{"compound": "tricopper silicide", "space_group": "#194", "method": "r²SCAN", "electric field gradient (EFG) V_zz at copper nuclei [×10²¹ V/m²]": -1.18, "Cu quadrupolar asymmetry parameter η_Q": 0.12, "absolute value of the nuclear quadrupole coupling constant of copper [MHz]": 6.28, "highest-frequency Cu NQR line [MHz]": 3.15, "electric field gradient (EFG) V_zz at silicon nuclei [×10²¹ V/m²]": -0.15, "Si quadrupolar asymmetry parameter η_Q": 0.00}